Calculated properties

Zr₅SSe₉ (P3m1) was studied in r²SCAN+D3(BJ), where its unit cell volume equals 378.7 Å³ and its number of atoms in the cell equals 15.

Within PBEsol, Sr2TiSnO6 (I4/m) is found to have a unit cell volume of 250.4 Å³ and a number of formula units Z of 2.

ScHf₅N₄ (C2/m) was studied in PET-OMat-S (machine-learned potential), where its unit cell volume equals 279.4 Å³ and its number of formula units Z equals 2.

TaRu₃ (Pm3̄m) was studied in r2SCAN, where its unit cell volume equals 58.00 Å³ and its number of formula units Z equals 1.

Within LDA, SnSSe (P6₃mc) is found to have a unit cell volume of 140.8 Å³ and a number of formula units Z of 2.

wurtzite aluminum nitride (P6₃mc) was studied in LDA, where its unit cell volume equals 41.01 Å³ and its number of atoms in the cell equals 4.

Within PET-OMat-S (machine-learned potential), Mg₅SnS₅Se (Pm) is found to have a unit cell volume (Z = 1) of 235.7 Å³.

HfTa₅Nb₄ (P4/mmm) was studied in r2SCAN, where its unit cell volume (Z = 1) equals 184.6 Å³.

vacancy-ordered double perovskite Rb2SnBr6 (Fm-3m) was studied in PET-OMat-S (machine-learned potential), where its unit cell volume (36 atoms) equals 1342 Å³.

Within PBEsol, Cd₃ZnS₂Se₂ (R3m) is found to have a unit cell volume (hexagonal axes) of 599.8 Å³ and a number of formula units Z of 3.

Within PBE, ScInO₃ (R32) is found to have a unit cell volume (hexagonal axes, Z = 6) of 376.5 Å³ and a volume per atom of 12.55 Å³.

Ag₈MoSb₇S₈ (P1) was studied in r²SCAN+rVV10, where its unit cell volume equals 576.7 Å³, its number of formula units Z equals 1 and its volume per atom equals 24.03 Å³.